Calculated properties

DFT-r2SCAN gives Nb₄O₅ (Cmmm) a unit-cell volume of 221.8 Å³ and a number of atoms in the cell of 18.

DFT-r2SCAN gives LaPtGa3 (I-4m2) a conventional cell volume (Z = 2) of 196.2 Å³ and a volume per atom of 19.62 Å³.

r2SCANh predicts that MgGeTe2 (P3m1) has a unit cell volume of 123.9 Å³, a number of formula units Z of 1 and a volume per atom of 30.98 Å³.

DFT-r2SCAN gives HfTiC (Pmmn) a volume of the conventional unit cell of 88.98 Å³, a number of atoms in the cell of 6 and a volume per atom of 14.83 Å³.

DFT-r2SCAN gives tetragonal CrB (I41/amd) a cell volume V of 131.8 Å³, a number of formula units Z of 8 and a volume per atom of 8.240 Å³.

DFT-r2SCAN predicts that MgY₂Ag (Fm-3m) has a unit cell volume (Z = 4) of 410.6 Å³.

GFN1-xTB (tight binding) gives InN (F-43m) a unit cell volume (8 atoms) of 139.3 Å³.

r2SCAN+D3(BJ) predicts that C₄Cl₃CoO₄Si (R3) has a unit cell volume (hexagonal axes, Z = 3) of 732.7 Å³.

DFT-PBEsol gives HfTiGeSi₃ (C2) a cell volume V of 182.6 Å³ and a number of formula units Z of 2.

DFT-r2SCAN gives PtPd₃Ga₄ (R3) a cell volume (hexagonal axes) of 355.1 Å³ and a number of formula units Z of 3.

MACE-MPA-0 (machine-learned potential) gives Pt₂Si (Fm-3m) a volume of the unit cell (12 atoms) of 187.3 Å³.

r2SCAN+rVV10 predicts that CdGaSbTe (R3m) has a unit cell volume (hexagonal axes) of 376.0 Å³ and a number of atoms in the cell of 12.